DFT results

1. Ca3Pb (space group Pm-3m): PBEsol unit cell volume 124.4 Å³, number of formula units Z 1
2. Ni2TiHfSi8 (space group P2/m): PBEsol unit cell volume 178.3 Å³, number of atoms in the cell 12